Simulation summary

formula  symmetry  case  method  work function φ [eV]
Ni₃Pb₂S₂  R3̄m  (011̄2) surface, S termination above 2 Ni  DFT-r2SCAN  5.5
MgZr₅Ru₆  P3̄m1  (101̄1) surface  DFT-r2SCAN  3.5
MoN₉  I4/m  (120) surface  DFT-r2SCAN  4.2
CaPdSn₂  Cmcm  (170) surface  DFT-r2SCAN  3.4
Pd₃Sb₂S₂  C2/m  (001) surface  DFT-r2SCAN  4.9
Au₄GeBi₂  P2₁/m  (110) surface, 9.0 Å thick  WC  4.2
Y₅Au₂  C2/c  (311) surface  DFT-r2SCAN  2.7
Y2Ti3Si4  P21/c  (010) surface, ending in half a plane of Ti over Si  DFT-r2SCAN  3.9
Ca₂Pt₂Ga₃Sn  Cm  (001) surface, Sn termination above CaPt  DFT-r2SCAN  4.3
CaNi₂Si  P6₃/mmc  (101̄0) surface, 2 Si termination above CaNi₂  DFT-r2SCAN  4.5
ReAl₆  Cmcm  (110) surface, Al termination above 2 Al  DFT-r2SCAN  3.8
Cr₄GeTe₈  F4̄3m  (111) surface, Ge termination above 4 Te  r2SCAN+rVV10  5.4
Sr₂IrO₄ (distrontium iridium tetroxide)  I4/mmm  (001) surface, O termination above Sr  DFT-r2SCAN  2.5
NbMo2Tc3  P-3m1  (01-12) surface  r2SCAN+rVV10  4.1
Y₃ZrN₄  R3̄m  (011̄8) surface  DFT-r2SCAN  1.9
Nb6O  C2/m  (001) surface, ending in 2 Nb over Nb  DFT-r2SCAN  4.5
Fe₄Zn₃  -  film with its surfaces parallel to the (001) planes, approximately 10 Å thick, {100} in cubic notation, with silver replacing the outermost zinc  DFT-r2SCAN  4.3
Mg2IrCu3  R-3m  (01-15) surface  DFT-r2SCAN  4.2
FeB-type titanium monosilicide  -  (110) surface, 4.7 Å thick  DFT-HSE06  4.5
Sc₅Bi₄Se  -  film with its surfaces parallel to the (001) planes, with a thickness of about 15 Å, orientation given in the ordered crystal's own axes  DFT-PBEsol  4.0
YRh₅  P6/mmm  (101̄0) surface, YRh termination above Rh  DFT-r2SCAN  3.3
YFe₄Si  Cmmm  (110) surface, Fe termination above FeSi  DFT-r2SCAN  3.9
Fe₆SnSi  P4/mmm  (100) surface, Fe₃Si termination above Fe₃Sn  DFT-r2SCAN  4.5
BaCu₂Si  R3̄m  (101̄4) surface, Cu termination above BaSi  DFT-r2SCAN  2.8
UW4C4  I4/m  (110) surface  DFT-r2SCAN  2.4
D022-TiNi₃  -  (100) surface, 5.3 Å thick  TM  4.4
Sr3Cu2Sn4  C2/m  (110) surface, 8.5 Å film  DFT-PBEsol  3.5
Nb2NiGe2  C2/m  (100) surface, 4.3 Å film  DFT-r2SCAN  4.3
ZnFeSnO₄  Imma  (011) surface, a half-occupied layer of Sn termination above Zn  DFT-r2SCAN  3.5
Fe7Co3Al10  P4/mmm  (112) surface  DFT-r2SCAN  4.6
spinel CuFeCr₄S₈  -  (311) surface, 2 S (out of 3 S) termination above S and Fe  DFT-r2SCAN  5.4
TiCuB  Cmcm  (010) surface, Ti termination above B  DFT-r2SCAN  3.4